Q: What does r2SCAN+D3 give for a-Ge0.23Te0.323S0.447 (remark: a learned potential made the glass)?
A: The energy of formation (E_form) is -0.134 eV per atom.